Q: What does HSE06 with spin–orbit coupling give for holes in BaLaAlO4 (#19)?
A: The largest ratio of power factor to scattering time at 300 K is 15 ×10¹⁰ W/(m K² s), the largest ratio of power factor to scattering time at 600 K is 21 ×10¹⁰ W/(m K² s) and the largest ratio of power factor to scattering time at 900 K is 24 ×10¹⁰ W/(m K² s).

Task: estimate the HSE06 with spin–orbit coupling result for holes in Ba2Cu2HfSe5 (#12).
Answer: maximum S²σ/τ at 300 K for abs(S) ≥ 100 μV/K 2.9 ×10¹⁰ W/(m K² s)

Task: estimate the r²SCAN with spin–orbit coupling result for electrons in Sr2La2MgTi3O12 (#1).
Answer: largest ratio of power factor to scattering time at 300 K 7.6 ×10¹⁰ W/(m K² s), largest ratio of power factor to scattering time at 600 K 15 ×10¹⁰ W/(m K² s) and largest ratio of power factor to scattering time at 900 K 21 ×10¹⁰ W/(m K² s)

Q: What does HSE06 with spin–orbit coupling give for electrons in TiGeO3 (#87)?
A: The largest ratio of power factor to scattering time at 300 K is 5.3 ×10¹⁰ W/(m K² s), the largest ratio of power factor to scattering time at 600 K is 12 ×10¹⁰ W/(m K² s) and the largest ratio of power factor to scattering time at 900 K is 17 ×10¹⁰ W/(m K² s).

Q: What does r²SCAN with spin–orbit coupling give for holes in Cu2InAlTe4 (#121) (remark: The undoped crystal's own electrons and holes change the coefficient by 10 μV/K or more up to 10¹⁸ per cm³ at 600 K and up to 10¹⁹ at 900 K, and the second set's often at heavier doping and lower temperature too. Those values, of which some even have their sign reversed, hang on the gap, and on giving electrons and holes the same relaxation time. r2SCAN usually makes a gap too narrow. HSE06 gives these bands a gap of 1.00 eV)?
A: The maximum S²σ/τ at 600 K for abs(S) ≥ 100 μV/K is 18 ×10¹⁰ W/(m K² s).

Q: What does HSE06 with spin–orbit coupling give for electrons in Na2Si2O5 (#14)?
A: The largest ratio of power factor to scattering time at 300 K is 2.9 ×10¹⁰ W/(m K² s), the largest ratio of power factor to scattering time at 600 K is 8.6 ×10¹⁰ W/(m K² s) and the largest ratio of power factor to scattering time at 900 K is 15 ×10¹⁰ W/(m K² s).

Q: What does r²SCAN with spin–orbit coupling give for electrons in RbC8 (Fddd) (remark: The undoped crystal's own electrons and holes change the coefficient by 10 μV/K or more up to 10²⁰ per cm³ at 300 K, up to 10²⁰ at 600 K and up to 10²¹ at 900 K, and the second set's often at heavier doping and lower temperature too. Those values hang on the overlap, and on giving electrons and holes the same relaxation time. r2SCAN can close a real gap. HSE06 gives these bands no gap)?
A: The largest ratio of power factor to scattering time at 600 K is 5.9 ×10¹⁰ W/(m K² s) and the largest ratio of power factor to scattering time at 900 K is 13 ×10¹⁰ W/(m K² s).

Q: What does HSE06 with spin–orbit coupling give for holes in BeZnSn2As4 (I-42m)?
A: The largest ratio of power factor to scattering time at 300 K is 7.7 ×10¹⁰ W/(m K² s), the largest ratio of power factor to scattering time at 600 K is 27 ×10¹⁰ W/(m K² s) and the largest ratio of power factor to scattering time at 900 K is 52 ×10¹⁰ W/(m K² s).

Q: What does r²SCAN with spin–orbit coupling give for electrons in BiSiTe3 (#162) (remark: The undoped crystal's own electrons and holes change the coefficient by 10 μV/K or more up to 10¹⁸ per cm³ at 600 K and up to 10¹⁹ at 900 K, and the second set's often at heavier doping and lower temperature too. Those values hang on the gap, and on giving electrons and holes the same relaxation time. r2SCAN usually makes a gap too narrow. HSE06 gives these bands a gap of 0.34 eV)?
A: The largest ratio of power factor to scattering time at 300 K is 7.0 ×10¹⁰ W/(m K² s), the largest ratio of power factor to scattering time at 600 K is 16 ×10¹⁰ W/(m K² s) and the largest ratio of power factor to scattering time at 900 K is 25 ×10¹⁰ W/(m K² s).

Task: estimate the r²SCAN with spin–orbit coupling result for holes in La2Ti2O5S2 (I4/mmm) (remark: The undoped crystal's own electrons and holes change the coefficient by 10 μV/K or more up to 10¹⁸ per cm³ at 900 K, and the second set's often at heavier doping and lower temperature too. Those values hang on the gap, and on giving electrons and holes the same relaxation time. r2SCAN usually makes a gap too narrow. HSE06 gives these bands a gap of 1.98 eV).
Answer: largest ratio of power factor to scattering time at 300 K 4.8 ×10¹⁰ W/(m K² s), largest ratio of power factor to scattering time at 600 K 20 ×10¹⁰ W/(m K² s) and largest ratio of power factor to scattering time at 900 K 41 ×10¹⁰ W/(m K² s)

Task: estimate the HSE06 with spin–orbit coupling result for holes in MgSc2HfS6 (#146).
Answer: largest ratio of power factor to scattering time at 300 K 6.9 ×10¹⁰ W/(m K² s), largest ratio of power factor to scattering time at 600 K 22 ×10¹⁰ W/(m K² s) and largest ratio of power factor to scattering time at 900 K 37 ×10¹⁰ W/(m K² s)

Task: estimate the HSE06 with spin–orbit coupling result for holes in BaLaAuTe3 (#63).
Answer: largest ratio of power factor to scattering time at 300 K 3.9 ×10¹⁰ W/(m K² s), largest ratio of power factor to scattering time at 600 K 12 ×10¹⁰ W/(m K² s) and largest ratio of power factor to scattering time at 900 K 20 ×10¹⁰ W/(m K² s)

Q: What does r²SCAN with spin–orbit coupling give for holes in Si7C (#215) (remark: The undoped crystal's own electrons and holes change the coefficient by 10 μV/K or more up to 10²⁰ per cm³ at 300 K, up to 10²⁰ at 600 K and up to 10²⁰ at 900 K, and the second set's often at heavier doping and lower temperature too. Those values hang on the overlap, and on giving electrons and holes the same relaxation time. r2SCAN can close a real gap. HSE06 gives these bands a gap of 0.20 eV)?
A: The maximum S²σ/τ at 600 K for abs(S) ≥ 100 μV/K is 33 ×10¹⁰ W/(m K² s).

Task: estimate the HSE06 with spin–orbit coupling result for electrons in ordered Ge0.125Si0.875 (#215).
Answer: maximum S²σ/τ at 300 K for abs(S) ≥ 100 μV/K 6.3 ×10¹⁰ W/(m K² s) and maximum S²σ/τ at 600 K for abs(S) ≥ 100 μV/K 28 ×10¹⁰ W/(m K² s)

Task: estimate the r²SCAN with spin–orbit coupling result for electrons in Sr5Bi2O2 (#123) (remark: The undoped crystal's own electrons and holes change the coefficient by 10 μV/K or more up to 10¹⁸ per cm³ at 600 K and up to 10¹⁹ at 900 K, and the second set's often at heavier doping and lower temperature too. Those values hang on the gap, and on giving electrons and holes the same relaxation time. r2SCAN usually makes a gap too narrow. HSE06 gives these bands a gap of 0.63 eV).
Answer: largest ratio of power factor to scattering time at 300 K 3.2 ×10¹⁰ W/(m K² s), largest ratio of power factor to scattering time at 600 K 8.4 ×10¹⁰ W/(m K² s) and largest ratio of power factor to scattering time at 900 K 15 ×10¹⁰ W/(m K² s)

Q: What does HSE06 with spin–orbit coupling give for holes in Cs4CaMg3F12 (#166) (remark: The holes are so heavy that they may hop rather than move in bands, which the calculation assumes)?
A: The largest ratio of power factor to scattering time at 300 K is 6.7 ×10¹⁰ W/(m K² s), the largest ratio of power factor to scattering time at 600 K is 6.9 ×10¹⁰ W/(m K² s) and the largest ratio of power factor to scattering time at 900 K is 6.7 ×10¹⁰ W/(m K² s).

Q: What does r²SCAN with spin–orbit coupling give for holes in TlBa2(OH)7 (#15) (remark: The holes are so heavy that they may hop rather than move in bands, which the calculation assumes)?
A: The largest ratio of power factor to scattering time at 300 K is 6.0 ×10¹⁰ W/(m K² s) and the largest ratio of power factor to scattering time at 600 K is 5.7 ×10¹⁰ W/(m K² s).

Q: What does HSE06 with spin–orbit coupling give for holes in BiScO3 (#161)?
A: The largest ratio of power factor to scattering time at 300 K is 30 ×10¹⁰ W/(m K² s), the largest ratio of power factor to scattering time at 600 K is 44 ×10¹⁰ W/(m K² s) and the largest ratio of power factor to scattering time at 900 K is 46 ×10¹⁰ W/(m K² s).

Task: estimate the r²SCAN with spin–orbit coupling result for electrons in LiSrBS3 (Pnma).
Answer: largest ratio of power factor to scattering time at 300 K 4.7 ×10¹⁰ W/(m K² s), largest ratio of power factor to scattering time at 600 K 14 ×10¹⁰ W/(m K² s) and largest ratio of power factor to scattering time at 900 K 21 ×10¹⁰ W/(m K² s)

Task: estimate the r²SCAN with spin–orbit coupling result for electrons in CuAl(SO4)2 (#12).
Answer: largest ratio of power factor to scattering time at 300 K 3.4 ×10¹⁰ W/(m K² s), largest ratio of power factor to scattering time at 600 K 9.1 ×10¹⁰ W/(m K² s) and largest ratio of power factor to scattering time at 900 K 16 ×10¹⁰ W/(m K² s)

Task: estimate the r²SCAN with spin–orbit coupling result for holes in InAsF6 (#148) (remark: The holes are so heavy that they may hop rather than move in bands, which the calculation assumes).
Answer: largest ratio of power factor to scattering time at 300 K 21 ×10¹⁰ W/(m K² s), largest ratio of power factor to scattering time at 600 K 28 ×10¹⁰ W/(m K² s) and largest ratio of power factor to scattering time at 900 K 30 ×10¹⁰ W/(m K² s)

Q: What does r²SCAN with spin–orbit coupling give for holes in beta-MoGe2 (#139) (remark: The undoped crystal's own electrons and holes change the coefficient by 10 μV/K or more up to 10²⁰ per cm³ at 300 K, up to 10²¹ at 600 K and up to 10²¹ at 900 K, and the second set's often at heavier doping and lower temperature too. Those values, of which some even have their sign reversed, hang on the overlap, and on giving electrons and holes the same relaxation time. HSE06 gives these bands no gap)?
A: The largest ratio of power factor to scattering time at 300 K is 1.6 ×10¹⁰ W/(m K² s), the largest ratio of power factor to scattering time at 600 K is 2.9 ×10¹⁰ W/(m K² s) and the largest ratio of power factor to scattering time at 900 K is 1.4 ×10¹⁰ W/(m K² s).

Q: What does r²SCAN with spin–orbit coupling give for holes in Sn2OF5 (#12)?
A: The largest ratio of power factor to scattering time at 300 K is 19 ×10¹⁰ W/(m K² s), the largest ratio of power factor to scattering time at 600 K is 27 ×10¹⁰ W/(m K² s) and the largest ratio of power factor to scattering time at 900 K is 30 ×10¹⁰ W/(m K² s).

Q: What does r²SCAN with spin–orbit coupling give for holes in Cu2SO4 (#70)?
A: The largest ratio of power factor to scattering time at 300 K is 19 ×10¹⁰ W/(m K² s), the largest ratio of power factor to scattering time at 600 K is 29 ×10¹⁰ W/(m K² s) and the largest ratio of power factor to scattering time at 900 K is 32 ×10¹⁰ W/(m K² s).

Q: What does HSE06 with spin–orbit coupling give for holes in BaAl2Si2O8 (P-3) (remark: The holes are so heavy that they may hop rather than move in bands, which the calculation assumes)?
A: The largest ratio of power factor to scattering time at 300 K is 14 ×10¹⁰ W/(m K² s), the largest ratio of power factor to scattering time at 600 K is 15 ×10¹⁰ W/(m K² s) and the largest ratio of power factor to scattering time at 900 K is 15 ×10¹⁰ W/(m K² s).

Q: What does r²SCAN with spin–orbit coupling give for holes in GeTa2O6 (#9)?
A: The largest ratio of power factor to scattering time at 300 K is 9.0 ×10¹⁰ W/(m K² s), the largest ratio of power factor to scattering time at 600 K is 14 ×10¹⁰ W/(m K² s) and the largest ratio of power factor to scattering time at 900 K is 16 ×10¹⁰ W/(m K² s).

Q: What does HSE06 with spin–orbit coupling give for electrons in Ag2Sc2TiS6 (P-31m)?
A: The largest ratio of power factor to scattering time at 300 K is 14 ×10¹⁰ W/(m K² s), the largest ratio of power factor to scattering time at 600 K is 32 ×10¹⁰ W/(m K² s) and the largest ratio of power factor to scattering time at 900 K is 46 ×10¹⁰ W/(m K² s).

Q: What does HSE06 with spin–orbit coupling give for holes in Cu2BeGeS4 (#121)?
A: The largest ratio of power factor to scattering time at 300 K is 9.5 ×10¹⁰ W/(m K² s), the largest ratio of power factor to scattering time at 600 K is 29 ×10¹⁰ W/(m K² s) and the largest ratio of power factor to scattering time at 900 K is 57 ×10¹⁰ W/(m K² s).

Task: estimate the r²SCAN with spin–orbit coupling result for holes in Pb3O4 (#135).
Answer: largest ratio of power factor to scattering time at 300 K 14 ×10¹⁰ W/(m K² s), largest ratio of power factor to scattering time at 600 K 23 ×10¹⁰ W/(m K² s) and largest ratio of power factor to scattering time at 900 K 26 ×10¹⁰ W/(m K² s)

Task: estimate the r²SCAN with spin–orbit coupling result for electrons in BaYS2F (#123).
Answer: maximum S²σ/τ at 600 K for abs(S) ≥ 100 μV/K 10 ×10¹⁰ W/(m K² s) and maximum S²σ/τ at 900 K for abs(S) ≥ 100 μV/K 22 ×10¹⁰ W/(m K² s)

Q: What does HSE06 with spin–orbit coupling give for electrons in CaIn2F8 (#12)?
A: The largest ratio of power factor to scattering time at 300 K is 3.2 ×10¹⁰ W/(m K² s), the largest ratio of power factor to scattering time at 600 K is 8.8 ×10¹⁰ W/(m K² s) and the largest ratio of power factor to scattering time at 900 K is 16 ×10¹⁰ W/(m K² s).

Q: What does HSE06 with spin–orbit coupling give for holes in CuN3 (#141)?
A: The maximum S²σ/τ at 600 K for abs(S) ≥ 100 μV/K is 22 ×10¹⁰ W/(m K² s).